First-principles data

Crystal	Symmetry	Functional	Result
Co-Ni-Cu compound Co3NiCu2	Amm2	PBEsol	volume 10.7 Å³/atom
Ra4ScWReO12	R3m	r²SCAN	formation energy from the elements -2.86 eV per atom
C14H4N2O8Pb2	C2/c	r²SCAN+rVV10	DOS effective mass md* of the conduction band 4.0 m0; conduction band effective density of states Nc at room temperature 2e+20 per cm³; energy difference between the first and second conduction bands 0.00 eV; effective mass of a hole (m*h) 3.1 m0; hole DOS effective mass 2.8 m0; valence-band effective DOS at room temperature 1.2e+20 per cm³
F-43m CdSe(110) on a Fd-3m Lu2Sn2O7(110) substrate	-	r²SCAN+rVV10 with HSE06 band edges	VBO (film − the substrate) 1.69 eV; CBO (film − the substrate) -1.37 eV